{"formula": "Hf3PdSb7", "sg": "No. 62", "xc": "DFT-r2SCAN", "conventional cell volume [Å³]": 1020, "number of atoms in the cell": 44}
{"formula": "barium magnesium orthosilicate (BaMgSiO4)", "sg": "No. 173", "xc": "DFT-r2SCAN", "conventional cell volume (14 atoms) [Å³]": 211.5}
{"formula": "Ti2Rh4Ni2B", "sg": "No. 139", "xc": "BEEF-vdW", "conventional cell volume [Å³]": 234.9, "number of formula units Z": 2, "volume per atom [Å³]": 13.05}
{"formula": "fluorite-type SrCl2", "sg": "Fm-3m", "xc": "DFT (LDA)", "conventional cell volume [Å³]": 316.3, "number of atoms in the cell": 12}
{"formula": "In5PS4Cl2", "sg": "No. 38", "xc": "DFT-r2SCAN", "conventional cell volume [Å³]": 680.2, "number of atoms in the cell": 24}
{"formula": "Ti4AsInN2", "sg": "P-6m2", "xc": "PET-OMat-S (machine-learned potential)", "conventional cell volume (Z = 1) [Å³]": 110.6}
{"formula": "Sn3Si5", "sg": "P-43m", "xc": "DFT-PBEsol", "conventional cell volume [Å³]": 200.2, "number of atoms in the cell": 8}
{"formula": "Hg4CdS5", "sg": "No. 119", "xc": "DFT-r2SCAN", "conventional cell volume [Å³]": 520.6, "number of atoms in the cell": 20, "volume per atom [Å³]": 26.03}
{"formula": "Na2SiO3", "sg": "Cmc21", "xc": "DFT (LDA)", "conventional cell volume (Z = 4) [Å³]": 293.5}
{"formula": "NbWCO", "sg": "No. 51", "xc": "DFT-PBEsol", "conventional cell volume (8 atoms) [Å³]": 87.13}
{"formula": "TaNb3Ga4", "sg": "No. 8", "xc": "DFT-r2SCAN", "conventional cell volume (16 atoms) [Å³]": 262.3}
{"formula": "Mg2Al2Se3Te2", "sg": "P-3m1", "xc": "r2SCAN+D3(BJ)", "conventional cell volume (9 atoms) [Å³]": 232.7}
{"formula": "C10H13NaO9", "sg": "No. 2", "xc": "r2SCAN+rVV10", "conventional cell volume [Å³]": 579.5, "number of formula units Z": 2}
{"formula": "La", "sg": "Im-3m", "xc": "r2SCAN+rVV10", "conventional cell volume (2 atoms) [Å³]": 74.86, "volume per atom [Å³]": 37.43}
{"formula": "K4Ti3Cl10", "sg": "No. 14", "xc": "r2SCAN+U", "conventional cell volume [Å³]": 931.3, "number of atoms in the cell": 34, "volume per atom [Å³]": 27.39}
{"formula": "K2TaNbO6", "sg": "No. 146", "xc": "optB88-vdW", "conventional cell volume (hexagonal axes) [Å³]": 457.5, "number of atoms in the cell": 30}